r2SCAN meta-GGA run on TaNiCuAl (space group F-43m) finished: plasma energy = 4.80 eV, r.m.s. Fermi speed = 5.26 ×10⁵ m/s, product of resistivity and mean free path = 11.6 ×10⁻¹⁶ Ω m²
PET-OMat-S (machine-learned potential) run on orthorhombic intermetallic Ta11Cr (space group Cmmm), +0.8% (100) biaxial strain finished: volume per atom = 18 Å3/atom
r2SCAN meta-GGA run on tetragonal intermetallic La2Mg2Ru (space group I4/mmm) finished: DOS at EF = 0.72 per eV per atom
r2SCAN meta-GGA run on Ru5Si3 (space group Pbam) finished: wavenumber shift per unit pressure of the highest-lying mode = 2.5 cm-1/GPa, mode Grüneisen parameter γ of the highest optical phonon = 1.54, γ_min for phonon modes with ω ≥ 50 cm-1 = -0.6, K = 261 GPa
r2SCAN meta-GGA run on tetragonal Ca2Rh5B2Bi (space group P4/mbm) finished: mean imaginary part of the interband dielectric function from 800 to 2500 nm = 32
r²SCAN+U+rVV10 run on triclinic MnRuO3(SO4) (space group P-1) finished: theoretical density = 4.31 g/cm^3, energy relative to competing phases = 58 meV atom⁻¹, density of states at the Fermi energy = 0.07 per eV per atom
r2SCAN meta-GGA run on trigonal SrZrTeO6 (space group P-31c) finished: highest polar longitudinal optical phonon frequency = 720 1/cm
r²SCAN+rVV10 with HSE06 band edges run on tetragonal AlPS4 (space group P-42c), S interstitial, at the defect's most favorable μ limit finished: formation energy ΔEf with the Fermi level at the center of the bandgap = 0.76 eV
r2SCAN meta-GGA run on monoclinic Hf8C3N2 (space group C2/m) (remark: metallic, and in good metals electrons carry most of the heat) finished: electronic contribution to the thermal conductivity at room temperature (Wiedemann–Franz law) = 18 W m-1 K-1, K/μ = 1.73, compressional wave velocity = 5.02 km s⁻¹, transverse speed of sound = 2.87 km s⁻¹, Debye-averaged speed of sound = 3.19 km s⁻¹, Debye temperature (ΘD) = 387 K, glass limit of κ_lat = 0.99 W m-1 K-1
r2SCAN meta-GGA run on hexagonal Sc10Ge3As3 (space group P-62m) finished: minimum Sc–As interatomic distance = 2.69 angstrom, minimum Sc–Ge interatomic distance = 2.70 angstrom
HSE06 hybrid DFT run on Ta4Nb3V (space group P4/mmm) finished: N(E) within ~0.2 eV of EF = 1.189 states/eV per atom
r2SCAN meta-GGA run on monoclinic scandium oxide (Sc5O6) (space group C2/m) finished: avg. Bader vol. (Sc) = 9.2 Å^3, avg. Bader vol. (O) = 13.6 Å^3
HSE06 hybrid DFT run on rhombohedral rubidium cadmium tin chloride (Rb2CdSnCl6) (space group R-3) finished: formation energy from the elements = -1.5 eV atom⁻¹
r²SCAN+rVV10 run on tetragonal copper zinc manganese telluride (Cu2ZnMnTe4) (space group I-42m) finished: formation energy from the elements = -0.2 eV atom⁻¹
HSEsol run on MnRhZn2 (space group P4/mmm) finished: N(E) within ~0.4 eV of EF = 0.340 states/eV per atom, DOS spin polarization near EF = -31.25 %, max. atomic spin moment ms = 4.220 Bohr magnetons
MS2 run on Ti4BiSb3 (space group R3) finished: N(E) within ~0.4 eV of EF = 0.606 states/eV per atom